Computed values

According to PET-OMat-S+D3(BJ) (machine-learned potential), the (100) surface of Cd5Se3Te2 (space group Imm2) (4.5 Å film) has a surface energy of 0.4 J/m². At the DFT-r2SCAN level, K2TcH9 (space group P-62m) shows a volume of 12 Å³ per atom. At the DFT-r2SCAN level, cubic CdZn (space group Fd-3m) shows a computed band gap of 0.0 eV. According to DFT (LDA), orthorhombic VSnS4 (space group Cmmm) has a density of states within about 0.2 eV of the Fermi level of 0.488 states/eV per atom, a spin polarisation near the Fermi level of 53.97 % and a largest spin moment on one atom of 0.877 μB. At the rVV10 level, a free-standing 2D crystal of hexagonal BN (space group P-6m2) (3-layer slab) shows a cleavage energy of 0.5 J/m². At the DFT-PBEsol level, L12 Pt3Sn (external pressure of 8 GPa) shows a density of states within about 0.2 eV of the Fermi level of 0.289 states/eV per atom, a mean Fermi velocity of 3.232 10⁵ m/s, a Drude plasma energy (mean over directions) of 2.473 eV and a resistivity times mean free path, ρλ (mean over directions) of 29.07 10⁻¹⁶ Ω m². According to PET-OMAD-S (machine-learned potential), Nb2VB6 (space group R-3m) has a bulk modulus of 245 GPa. According to DFT-PBEsol, InBSbP (space group P3m1) has a density of states within about 0.2 eV of the Fermi level of 0.359 states/eV per atom and a mean Fermi velocity of 8.380 10⁵ m/s. At the DFT-HSE06 level, orthorhombic HfZr2SiO8 (space group Amm2) shows a computed smallest direct gap of 5.180 eV. At the BSE on r2SCAN level, rhombohedral H3B3O3 (space group R3) shows a linear dichroism of the O K edge of 7.194 Mb and a depth of the O K edge's first peak under the conduction band by the Bethe-Salpeter equation of 3.7 eV. According to DFT-PBEsol, cubic Cs2SiF6 (space group Fm-3m) has a lowest optical phonon at the zone centre (negative if imaginary) of 61.26 cm⁻¹. According to HSE06@PBE, a neutral Se-on-S antisite defect (site 2 of 3) in trigonal SnPtS3Se (space group P3m1) (-0.8% biaxial strain in the (0001) plane of the ordered structure, 24-atom supercell) has a computed widest gap near the Fermi level of 1.044 eV and a computed gap between filled and empty levels of 1.044 eV. According to DFT-PBE, rhombohedral Ti2NiAs (space group R3m) has a bulk modulus of 123 GPa. According to DFT-r2SCAN, defect chalcopyrite CdAl2Se4 (space group I-4) has a largest coupling of a longitudinal thickness vibration of 0.8 %, a largest longitudinal piezoelectric strain coefficient of 3.8 pC/N, a largest longitudinal piezoelectric stress coefficient of 0.21 C/m², a largest longitudinal piezoelectric voltage coefficient of 50.0 mV m/N, a hydrostatic piezoelectric coefficient of 0.0 pC/N and a largest piezoelectric shear coefficient of 7.3 pC/N. At the DFT-r2SCAN level, tetragonal AgBI4 (space group I-4) shows a density of 4.68 g/cm³ and a cohesive energy of 2.51 eV/atom. At the GFN1-xTB (tight binding) level, tetragonal SnSi5 (space group I-4m2) shows a volume of 23 Å³ per atom. At the DFT-HSE06 level, Li2PdBr6 (space group P-31m) shows a computed band gap of 2.0 eV. At the SCAN level, tetragonal LaSnPb2 (space group P4/mmm) shows an energy of formation of -0.6 eV per atom. According to DFT-PBEsol, tetragonal Li2Zn2AsP (space group P-4m2) ((1,1) superlattice) has a density of 4.315 g/cm³, a mean distance to the nearest neighbour of 2.486 Å, a lattice constant a of 4.083 Å, a lattice constant c of 5.783 Å, a mean distance from P to its 8 nearest neighbours of 2.481 Å and a mean distance from As to its 8 nearest neighbours of 2.523 Å. At the DFT-r2SCAN level, orthorhombic FeCoP (space group Pnma) shows an energy of formation of -0.4 eV per atom. According to DFT-PBEsol, tetragonal TiCoCuAl (space group P4mm) has a lowest optical phonon at the zone centre (negative if imaginary) of 149.4 cm⁻¹. According to DFT-r2SCAN, orthorhombic Be3Si2B2O10 (space group Pbcn) has a volume of 9 Å³ per atom. According to r2SCAN+rVV10, tetragonal NbSiO4 (space group I41/amd) has a largest atomic moment of 0.54 μB, a magnetisation of 0.00 T and a lead of parallel spins over the best other order of -13 meV per magnetic atom. According to r2SCAN+rVV10, orthorhombic NaVF3 (space group Fdd2) has a volume of 13 Å³ per atom. At the DFT (LDA) level, a free-standing 2D crystal of tetragonal MgPbO2 (space group P4mm) (2-layer slab) shows a cleavage energy of 0.3 J/m². At the rev-vdW-DF2 level, SiOs (space group Pm-3m) shows a Poisson's ratio (Hill average) of 0.305, a longitudinal speed of sound in a polycrystal of 5.728 km/s, a transverse speed of sound in a polycrystal of 3.035 km/s and an elastic Debye temperature of 430.5 K. At the DFT-PBEsol level, orthorhombic Zr3TiO8 (space group C222) shows a volume of 13 Å³ per atom. According to r2SCAN+rVV10, monoclinic KScGeS4 (space group P21) has a computed least direct gap of 2.44 eV. At the DFT-PBEsol level, tetragonal Na2ClF (space group P4/mmm) shows a highest zone-centre vibration of the computed cell of 297.0 cm⁻¹. At the DFT-r2SCAN level, rhombohedral BeB2C (space group R-3m) shows a volume of 8 Å³ per atom. At the BLYP level, CdMgSSe (space group P3m1) shows a volume of 28 Å³ per atom. At the DFT-r2SCAN level, tetragonal CeThN2 (space group I41/amd) (NSP calculation) shows a density of 9.94 g/cm³, a cohesive energy of 6.59 eV/atom and a states at Fermi level of 0.93 per eV per atom.